Calculated properties

crystal; space group; case; theory; remark; result; measured
tantalum oxytriiodide (TaOI₃); C2/m, no. 12; -; rev-vdW-DF2; -; volume 31 Å³/atom; -
InGaS₃; C2/m, no. 12; -; r2SCAN+rVV10; -; mean electron mass 0.25 m_e; -
MgPd₃Au₂; P3̄m1, no. 164; at the lattice parameters of MgPd₃Cu₂; WC; -; density of states within about 0.2 eV of the Fermi level 0.202 states/eV per atom; -
Cu₂FeO₄; Imma, no. 74; -; r2SCAN+U; -; bulk modulus 175 GPa; -
Li₄CuBr₅; R3m, no. 160; -; vdW-DF-cx; -; volume 25 Å³/atom; -
IrPtAl₂; Fm3̄m, no. 225; 1:1 superlattice; hybrid DFT (HSE06); -; calculated band gap 0.0 eV; -
Ca₅Mg; C2/m, no. 12; -; DFT (r2SCAN); -; "mean Bader basin volume (Ca) 27.7 Å³; mean Bader basin volume (Mg) 87.1 Å³"; -
B20 chromium monosilicide; -; -; hybrid DFT (HSE06); -; lowest optical phonon at the zone centre (negative if imaginary) -124.8 cm⁻¹; -
Ba2SrTeO6; R-3; Li on Sr's site; r2SCAN with HSE06 band edges; -; "zero phonon line (electron capture at charge 0) 4.23 eV; relaxation energy (electron capture at charge 0) 1.36 eV; mean phonon energy (electron capture at charge 0) 51 meV; lower bound on the Huang Rhys factor (electron capture at charge 0) 26.6; classical barrier to nonradiative capture (electron capture at charge 0) 1.51 eV; emission peak if radiative (electron capture at charge 0) 2.86 eV"; -
Ca₂Mg(BO₃)₂; R3̄m, no. 166; -; DFT (r2SCAN); -; r2SCAN gap without the coupling 4.75 eV; -
NiGaSi; F-43m; (111) surface; learned potential, on a structure that it relaxed and DFT didn't; -; "adsorption energy of H by a learned potential, on a structure that it relaxed and DFT didn't -0.31 eV; adsorption energy of CO by a learned potential, on a structure that it relaxed and DFT didn't -0.90 eV; adsorption energy of H less that of CO by a learned potential, on a structure that it relaxed and DFT didn't 0.59 eV"; -
K₂CuU₃S₈; R3m, no. 160; -; r2SCAN+rVV10; -; net spin moment (with spin-orbit coupling) 4.68 μB per formula unit; -
SrCuInTe₃; P2₁/m, no. 11; -; r2SCAN+rVV10 shifted to the HSE06 gap; -; "calculated onset above band gap 0.03 eV; onset of direct absorption at 10 per μm 2.01 eV; direct absorption at 589 nm 15 per μm; efficiency of an ideal solar cell 0.5 μm thick by direct absorption 19.8 %"; -
Y₃RhGa₅; P6̄2m, no. 189; -; DFT (r2SCAN); metallic, and in good metals electrons carry most of the heat; "bulk over shear modulus 1.47; longitudinal sound speed 5.14 km/s; transverse sound speed 3.07 km/s; mean sound speed 3.39 km/s; Debye temperature 375 K; minimum lattice thermal conductivity 0.86 W/(m K)"; -
Ni₄Mn₃ScTi₈O₂₄; R3, no. 146; V_O× defect, O-rich; DFT (r2SCAN); -; defect formation energy 5.4 eV; -
TiPtGa; P6₃/mmc, no. 194; -; DFT (r2SCAN); -; "interband ε2 (0.5 eV) 86; interband ε2 (0.75 eV) 29; interband ε2 (1 eV) 37; interband ε2 (1.25 eV) 34; interband ε2 (1.5 eV) 23; interband ε2 (2 eV) 19"; -
CuSiO3; Pnma; -; r2SCAN+U+rVV10; -; "largest altermagnetic splitting 0.19 eV; mean altermagnetic splitting 0.024 eV; lead of the best altermagnetic order over the best other 1.6 meV per magnetic atom"; -
CoCr₂Se₃S; Cm, no. 8; -; DFT (r2SCAN); -; "electron density of states mass 10 m_e; effective density of conduction states at 300 K 8.1e+20 per cm³; distance to the next conduction band of its spin 0.36 eV; hole mass 0.90 m_e; hole density of states mass 1.7 m_e; effective density of valence states at 300 K 5.4e+19 per cm³"; -
TiO(SO₄)·H₂O; P2₁2₁2₁, no. 19; -; DFT (r2SCAN); -; "bulk over shear modulus 1.28; longitudinal sound speed 5.11 km/s; transverse sound speed 3.16 km/s; mean sound speed 3.48 km/s; Debye temperature 469 K; minimum lattice thermal conductivity 1.3 W/(m K)"; -
Rb₃TiF₇; P4/mbm, no. 127; -; DFT (r2SCAN); -; "shear modulus 13.6 GPa; Young's modulus 35.4 GPa; Poisson ratio 0.30; density 3.74 g/cm³; hydrostatic bulk modulus 28.9 GPa; universal anisotropy index 2.3"; Rb3TiF7 (phase not stated): density 3.63 g/cm³
LaPtAs; I4₁md, no. 109; -; SevenNet-0 (machine-learned potential); -; volume 23 Å³/atom; -
CsCuS4; P-1; -; hybrid DFT (HSE06); -; calculated band gap 2.2 eV; -
germanium disulfide (GeS₂); I4̄2d, no. 122; Co_Ge defect; hybrid DFT (HSE06); -; "transition level above valence band (+1/0) 0.03 eV; transition level below conduction band (+1/0) 3.67 eV; transition level above valence band (0/-1) 0.91 eV; transition level below conduction band (0/-1) 2.79 eV; transition level above valence band (-1/-2) 2.02 eV; transition level below conduction band (-1/-2) 1.68 eV"; -
SrNiSeO₆; P312, no. 149; under 4 GPa pressure; HSE06+BSE; -; energy of the lowest bright exciton 2.281 eV; -
LaScGeO₅; C2/c, no. 15; -; DFT (r2SCAN); -; "nearest neighbours (Ge–O) 1.76 Å; nearest neighbours (Sc–O) 1.99 Å; nearest neighbours (La–O) 2.24 Å"; -
scandium oxyorthosilicate (Sc₂SiO₅); I4₁/amd, no. 141; 600 K; DFT (r2SCAN); -; "median speed (heat carriers along the worst direction) 3.1 km/s; median lifetime (heat carriers along the worst direction) 3.5 ps"; -
SrBe₂H₆; C2/m, no. 12; -; DFT (r2SCAN); -; "mean Bader charge (Sr) 1.61 e; mean Bader charge (Be) 1.64 e; mean Bader charge (H) -0.81 e"; -
Ag₂CdGeS₄; Pmn2₁, no. 31; -; DFT (r2SCAN); -; "mean static permittivity 9.3; mean polar phonon 30 meV; mean phonon 22 meV"; -
Rb₂NiBi₂; Cmcm, no. 63; -; DFT (r2SCAN); -; energy of formation -0.3 eV/atom; -
Mg2Pt3Al; P-3m1; -; DFT (r2SCAN); -; calculated band gap 0.0 eV; -
ScPd₆Sb; P4/mmm, no. 123; As_Sb defect, 1 out of 4; r2SCAN+SOC; doubtful: it includes the strain energy of another functional's geometry; substitution energy 0.9 eV; -
MgCdSn2P4; I-4; -; r2SCAN+rVV10; -; "percent change of axes for 1 percent of volume (a) 0.33; percent change of axes for 1 percent of volume (c) 0.33"; -